DFT results

Ga1 Hf6 Pb1 (Fm-3m) was studied in r²SCAN, where its bulk modulus equals 113 GPa.
Within MS-PBEl, Rb substituting for Sr (Rb_Sr) in Ca1 O3 Sr2 (P-3m1) (substituted fraction x = 1/8) (remark: doubtful: it includes the strain energy of another functional's geometry) is found to have a substitution energy of 4.90 eV.
Within r²SCAN, hexalithium disilicate (P-42_1m) is found to have a mean Bader charge (Li) of 0.90 e, a mean Bader charge (Si) of 3.30 e and a mean Bader charge (O) of -1.71 e.
CoO2 (Pnma) was studied in r2SCAN+U, where its formation energy equals -0.84 eV/atom.
the AlP–ZnxCd1−xS (x = 0.8125) heterointerface, strained to Zn0.8125Cd0.1875S (110) was studied in HSE06 + SOC, where its hole barrier from the first layer into the second equals 0.642 eV, its calculated first layer's gap equals 2.250 eV and its calculated second layer's gap equals 3.035 eV.
Within HSE06, p-type transport in Rh1 Si3 Tb1 (I4mm) is found to have a highest power factor over relaxation time (300 K) of 0.13 ×10¹⁰ W/(m K² s), a highest power factor over relaxation time (600 K) of 0.50 ×10¹⁰ W/(m K² s) and a highest power factor over relaxation time (900 K) of 0.71 ×10¹⁰ W/(m K² s).
As1 Cd1 Cs1 (C2/m) was studied in r2SCAN+D3(BJ), where its formation energy equals -0.45 eV/atom.
Within r2SCAN with HSE06 band edges, a Mg antisite on the Ni site (Mg_Ni) in La2 Mg1 Ni1 O6 (R-3) (remark: further charges may be stable) is found to have a transition level above valence band (-1/-2) of 1.02 eV and a transition level below conduction band (-1/-2) of 1.65 eV.
Al6 Ge5 (R-3c) was studied in the learned potential PET-MAD, at its own relaxed structure and not DFT's, where its volume in a learned potential, at its own relaxed structure equals 20.04 Å³ per atom, its formation energy in a learned potential, at its own relaxed structures equals 0.057 eV per atom and its energy above rivals in a learned potential, at its own relaxed structures equals 57 meV per atom.
Within r²SCAN, Au8 Mg1 Pt2 (C2/m) is found to have a states at Fermi level with spin-orbit coupling of 0.35 per eV per atom.
Within PBEsol, Mn2 V6 Zr1 (C2/m) is found to have a density of states within about 0.2 eV of the Fermi level of 1.109 states/eV per atom, a shear modulus (Hill average) of 43.25 GPa, a Young's modulus (Hill average) of 120.8 GPa, a Poisson's ratio (Hill average) of 0.397, a longitudinal speed of sound in a polycrystal of 5.965 km/s and a transverse speed of sound in a polycrystal of 2.467 km/s.
Hf2 Mg2 O7 Sr1 (I4/mmm) was studied in r2SCAN shifted to the HSE06 gap, where its onset of direct absorption at 1 per μm equals 5.85 eV, its calculated onset above band gap equals 0.53 eV, its onset of direct absorption at 10 per μm equals 6.48 eV, its direct absorption at 589 nm equals 0.00 per μm and its efficiency of an ideal solar cell 0.5 μm thick by direct absorption equals 0.0 %.
B2 Fe1 W2 (Immm) was studied in r²SCAN, where its colour CIELAB (L*) equals 80, its colour CIELAB (a*) equals -1, its colour CIELAB (b*) equals 6 and its colour CIELAB (C*) equals 6.
Within HSE06, L12 Fe3Ge is found to have a lowest optical phonon at the zone centre (negative if imaginary) of 195.5 cm⁻¹.
Mg1 Pt1 (P4/mmm) was studied in r²SCAN, where its states at the Fermi level per eV per atom of its element (Pt 5d) equals 0.22.
dicobalt nitride (Cmmm) was studied in r²SCAN, where its plasma frequency equals 0.93 eV, its rms Fermi velocity equals 1.17 ×10⁵ m/s, its resistivity times mean free path equals 75.2 ×10⁻¹⁶ Ω m², its lowest plasma frequency equals 0.80 eV, its highest plasma frequency equals 1.03 eV and its resistivity times mean free path along best axis equals 65.0 ×10⁻¹⁶ Ω m².
Within PBEsol, InGa2AlAs3P (Cm) (remark: doubtful) is found to have a static dielectric constant of 14.6.
P2 Pd1 S6 (C2) was studied in r2SCAN+rVV10 shifted to the HSE06 gap, where its refractive index at 589 nm (along b) equals 3.43, its refractive index at 589 nm (at 29° from c) equals 3.51 and its refractive index at 589 nm (at 46° from a) equals 3.83.
Within r²SCAN, In2 Li2 Mg1 Pd2 (R-3m) is found to have an interband ε2 (0.5 eV) of 43, an interband ε2 (0.75 eV) of 22, an interband ε2 (1 eV) of 25, an interband ε2 (1.25 eV) of 23, an interband ε2 (1.5 eV) of 18 and an interband ε2 (2 eV) of 6.8.
Within PET-OMat-S (machine-learned potential), In5N2AsSb2 (R3m) is found to have a formation energy of 0.21 eV/atom.
hexagonal SrCuAs (10-10) on cubic FeSi (100) was studied in r2SCAN+rVV10 with HSE06 band edges, where its valence offset (film less substrate) equals 0.70 eV and its conduction offset (film less substrate) equals -0.23 eV.
Within r2SCAN+rVV10, Se6 Ta1 Ti2 (P-31m) is found to have an interband ε2 (0.5 eV) of 13, an interband ε2 (0.75 eV) of 11, an interband ε2 (1 eV) of 13, an interband ε2 (1.25 eV) of 14, an interband ε2 (1.5 eV) of 15 and an interband ε2 (2 eV) of 7.9.
Li6 Sr1 Zn4 (P-6m2) was studied in HSE06, where its volume equals 20.1 Å³/atom.
Within r²SCAN, ZrTiAu2Ge4 (P4mm) is found to have a mean Bader charge (Zr) of 1.53 e, a mean Bader charge (Ti) of 1.36 e, a mean Bader charge (Au) of -0.50 e and a mean Bader charge (Ge) of -0.47 e.
Within PBEsol, K1 Sc1 Se2 (11-20) (R-3m) (film 5.9 angstroms in thickness) is found to have a surface ionization energy of 4.32 eV.
In3 Ir1 Sr1 (P2_1/m) was studied in r²SCAN, where its states at Fermi level with spin-orbit coupling equals 0.46 per eV per atom.
A Zn vacancy defect (Va_Zn) in brannerite-type zinc metavanadate (at the defect's most favorable μ limit) was studied in r2SCAN with HSE06 band edges, where its formation energy with Fermi level at valence band top (charge +4) equals -0.71 eV, its formation energy with Fermi level at valence band top (charge +3) equals -0.31 eV, its formation energy with Fermi level at valence band top (charge +2) equals 0.49 eV, its formation energy with Fermi level at valence band top (charge 0) equals 4.00 eV and its formation energy with Fermi level at valence band top (charge -2) equals 5.96 eV.
A neutral Zn vacancy defect (Vac_Zn) in Ba1 Sn2 Zn2 (P4/nmm) (Wyckoff 2a, (x, y, z) = (0.75, 0.25, 0), Zn-rich chemical potentials) was studied in r²SCAN, where its formation energy equals 0.67 eV.
Within r2SCAN+U+rVV10, Cr3 O12 Si4 (P1) (remark: the magnetic order is undecided) is found to have a largest atomic moment of 3.03 μB, a magnetisation of 0.10 T and a lead of parallel spins over the best other order of -46 meV per magnetic atom.
Within r2SCAN and r2SCAN+rVV10, Pb2 Se5 (P1) is found to have a highest polar longitudinal frequency of 250 cm-1.
Within r2SCAN with HSE06 band edges, C substituting for P (C_P) in Ge2 P2 Sr1 (P4_2mc) (at the defect's most favorable μ limit) is found to have a formation energy with Fermi level in mid gap of 2.84 eV.
zinc-blende BN (110) on tetragonal CdZnTe2 (100) [zincblende (110)] was studied in r2SCAN+rVV10 with HSE06 band edges, where its valence offset (film less substrate) equals -2.30 eV and its conduction offset (film less substrate) equals 1.97 eV.